InGaBi2 [I-42d] was studied in DFT-LDA, where its cell volume V equals 534.9 Å³ and its number of atoms in the cell equals 16. Within PET-MAD-S 1.6+D3(BJ) (machine-learned potential), rhombohedral Bi4S3Te3 [R3m] is found to have a volume of the conventional unit cell (hexagonal axes) of 901.6 Å³, a number of formula units Z of 3 and a volume per atom of 30.05 Å³. Within r²SCAN, tetragonal VNi2Si2 [I4/mmm] is found to have a cell volume V (Z = 2) of 122.5 Å³. TaCu5 [C2/m] was studied in HSE, where its volume of the unit cell equals 156.5 Å³ and its number of atoms in the cell equals 12. orthorhombic Cs2PbF2Br2Cl2 [Fmmm] was studied in GGA-PBEsol, where its unit cell volume (36 atoms) equals 1117 Å³. hexagonal Ni12Pt2Si7 [P-6] was studied in r²SCAN, where its unit cell volume (Z = 3) equals 724.5 Å³. monoclinic MgAgInSe3 [Cm] was studied in N12, where its cell volume (12 atoms) equals 324.3 Å³. Within PW91, tetragonal Li2CaGeO4 [I-42m] is found to have a cell volume V of 179.5 Å³ and a number of atoms in the cell of 16. tetragonal ordered TiGe0.25Si1.75 [P4mm] was studied in r2SCAN+SOC, where its unit cell volume equals 171.8 Å³ and its number of atoms in the cell equals 12. Within r²SCAN, Pd6CuAs [I4/mmm] is found to have a cell volume (Z = 2) of 231.9 Å³. HgMo2Te4 [R-3m] was studied in HSE06+D3, where its volume of the unit cell (hexagonal axes, 21 atoms) equals 501.7 Å³. Within r2SCAN+U+rVV10, monoclinic (NH4)2Cu(PO3F)2·2H2O [C2/m] is found to have a volume of the unit cell (Z = 2) of 460.6 Å³. trigonal Pb5SnS4Se2 [P-3m1] was studied in PET-OMat-S (machine-learned potential), where its cell volume (12 atoms) equals 331.7 Å³. orthorhombic Hf3VN [Cmcm] was studied in HSE, where its unit cell volume equals 330.5 Å³ and its number of atoms in the cell equals 20. monoclinic Ba2Zn3Al [Cm] was studied in PET-MAD-S 1.6 (machine-learned potential), where its cell volume (Z = 2) equals 325.7 Å³ and its volume per atom equals 27.14 Å³. hexagonal MgCu6In [P-6m2] was studied in GGA-PBEsol, where its conventional cell volume (Z = 1) equals 105.8 Å³ and its volume per atom equals 13.23 Å³. tetragonal LaAg4 [I4/mmm] was studied in PET-OMat-S (machine-learned potential), where its cell volume (Z = 2) equals 223.8 Å³. Within MACE-MPA-0 (machine-learned potential), orthorhombic K2CoF4 [Fmmm] is found to have a unit cell volume of 461.0 Å³ and a number of atoms in the cell of 28. trigonal AlBNSb [P3m1] was studied in GGA-PBEsol, where its unit-cell volume (Z = 3) equals 176.0 Å³ and its volume per atom equals 14.67 Å³. Within r2SCAN+rVV10, hexagonal Ti2SnO6 [P63/mcm] is found to have a cell volume V of 196.9 Å³ and a number of atoms in the cell of 18. Within r²SCAN, hexagonal Hf3Zr3RuBi2 [P-62m] is found to have a unit-cell volume of 200.0 Å³, a number of formula units Z of 1 and a volume per atom of 22.22 Å³. Within r2SCAN+rVV10, TcCl3 [C2/m] is found to have a volume of the conventional unit cell (Z = 4) of 340.8 Å³. Within r²SCAN, tetragonal PbAl2S4 [P4/nbm] is found to have a volume of the unit cell (14 atoms) of 326.3 Å³. Within HSE, tetragonal AlNb2W3 [P4/mmm] is found to have a unit cell volume of 97.90 Å³ and a number of atoms in the cell of 6.